Calculated properties

Q: What does r²SCAN+rVV10 give for CmHBr2 [#194] (evaluated at temperature T = 300 K)?
A: The lattice thermal conductivity within one 100 nm grain (a) is 7.3 W/(m K), the lattice thermal conductivity within one 100 nm grain (b) is 7.3 W/(m K) and the lattice thermal conductivity within one 100 nm grain (c) is 0.58 W/(m K).

Task: estimate the HSE06+SOC result for holes in CaGa2P2 [#194].
Answer: Seebeck coefficient at 900 K (doping 1e+18 per cm³) 309 μV/K, Seebeck coefficient at 900 K (doping 1e+19 per cm³) 265 μV/K and Seebeck coefficient at 900 K (doping 1e+20 per cm³) 105 μV/K

Task: estimate the r²SCAN+rVV10 result for the (001) surface of SnGe9 [I-4m2].
Answer: surface energy 1.05 J/m²

Task: estimate the r²SCAN+rVV10 result for Mg2SnBi [P4/mmm].
Answer: colour CIELAB (L*) 83, colour CIELAB (a*) 14, colour CIELAB (b*) -4 and colour CIELAB (C*) 15